Computed values

| Formula | Symmetry | Case | Method | Remark | Result |
|---|---|---|---|---|---|
| Y3IrSn3 | C2/m | - | DFT-r2SCAN | - | states at the Fermi level 0.63 per eV per atom |
| Ag5 Br1 Cl5 | C2/m | - | DFT-r2SCAN | - | field gradient Vzz (Br) -16.7 ×10²¹ V/m²; field gradient's asymmetry (Br) 0.05; quadrupole coupling size (Br) 124 MHz; highest NQR line (Br) 62.2 MHz |
| Pm-3m HfIr3(111) on R3m MoS2(0001) | - | - | r2SCAN+rVV10 | this method failed a lab check: work of separation | work of separation 1.89 J/m² |
| Cu1 In1 Ni2 | P4/mmm | - | r2SCAN-L | - | density of states within about 0.2 eV of the Fermi level 0.357 states/eV per atom; mean Fermi velocity 4.315 10⁵ m/s |
| B12 H12 U1 | P31c | - | DFT-r2SCAN | - | mean electron mass 4.50 m_e |
| Al2 As6 B1 Ga1 In2 | P1 | P1 ordered phase, 55% dissimilar pairs | PBEsol+D3(BJ) | doubtful: it includes the strain energy of another functional's geometry | energy relative to the Cm order with 30% unlike pairs -0.290 meV/atom |
| C$_2$H$_8$FN$_4$O$_4$P | Cc | - | r2SCAN+rVV10 | - | electron density of states mass 13 m_e; effective density of conduction states at 300 K 1.1e+21 per cm³; distance to the next conduction band 0.00 eV; hole mass 14 m_e; hole density of states mass 20 m_e; effective density of valence states at 300 K 2.2e+21 per cm³ |
| Cs2 O6 Pd1 Po1 | P$\bar{3}$m1 | - | DFT-r2SCAN | - | energy above hull 3 meV/atom; cohesive energy 3.50 eV/atom; density 5.56 g/cm³; formation energy with spin-orbit coupling -0.964 eV/atom |
| Al7 La8 Mg1 O24 | Pm$\bar{3}$m | - | DFT-r2SCAN | - | volume 11.0 Å³/atom |
| Cu4 S4 Ti1 | P$\bar{4}$3m | - | DFT-HSE06 | - | calculated band gap 2.47 eV |
| SrC$_2$-II(10$\bar{1}$) | C2/c | C-terminated, with Sr beneath | DFT-r2SCAN | - | outer atoms move out from slab middle (C) -0.08 Å |
| Cr1 Gd1 O6 Te1 | P$\bar{3}$1c | - | r2SCAN+U | - | shear modulus 74.6 GPa; Young's modulus 193 GPa; Poisson ratio 0.30; density 6.35 g/cm³; hydrostatic bulk modulus 154 GPa; universal anisotropy index 0.52 |